At the r2SCAN level, PbSi2O6 (C2) shows a cell volume V of 256.1 Å³ and a number of formula units Z of 2.
At the SCAN+rVV10 level, HfSe2 (hafnium(IV) selenide) (Pca21) shows a unit cell volume of 268.6 Å³ and a number of atoms in the cell of 12.
According to r2SCAN+rVV10, double perovskite Ba2YBiO6 (Fm-3m) has a unit cell volume of 630.4 Å³ and a number of atoms in the cell of 40.
According to r2SCAN, Cd2SiF8 (C2/m) has a unit cell volume of 274.3 Å³ and a number of formula units Z of 2.